Calculated properties

Calculations on MgGeAs2 (I-42d, no. 122) with r2SCANh yield a unit cell volume of 391.7 Å³ and a number of atoms in the cell of 16.

With optB88-vdW, we obtain for Hf3TaC4 (Pmmm, no. 47) a unit cell volume (Z = 1) of 97.49 Å³.

With DFT-r2SCAN, we obtain for Na2PbSCl2 (I4/mmm, no. 139) a unit cell volume (Z = 2) of 294.2 Å³ and a volume per atom of 24.52 Å³.

Calculations on TlZrH2Cl8 (C2/m, no. 12) with r2SCAN+rVV10 yield a unit cell volume of 598.1 Å³ and a number of formula units Z of 2.

Calculations on BaSb3 (P21/c) with vdW-DF-C09 yield a unit cell volume (Z = 4) of 552.2 Å³ and a volume per atom of 34.52 Å³.

Calculations on IrPtB (Fddd, no. 70) with DFT-r2SCAN yield a unit cell volume of 620.6 Å³, a number of formula units Z of 16 and a volume per atom of 12.93 Å³.

With optB88-vdW, we obtain for Tl2O (R-3m, no. 166) a unit cell volume (hexagonal axes) of 429.8 Å³ and a number of atoms in the cell of 18.

Calculations on Er2Ti2O5S2 (I4/mmm, no. 139) with DFT-r2SCAN yield a unit cell volume (22 atoms) of 320.3 Å³.

With DFT-PBEsol, we obtain for MnZnTe2 (R3m, no. 160) (remark: not the ground state) a unit cell volume (hexagonal axes) of 350.0 Å³ and a number of atoms in the cell of 12.

Calculations on cubic CsPbCl3 (Pm-3m, no. 221) with PET-MAD-S 1.6+D3(BJ) (machine-learned potential) yield a unit cell volume (5 atoms) of 179.7 Å³.

With DFT-r2SCAN, we obtain for Sc3TiC2 (P-4m2, no. 115) a unit cell volume of 395.0 Å³ and a number of atoms in the cell of 24.

Calculations on TiSiO4 (Pmc21, no. 26) with DFT-PBEsol yield a unit cell volume (12 atoms) of 165.2 Å³ and a volume per atom of 13.77 Å³.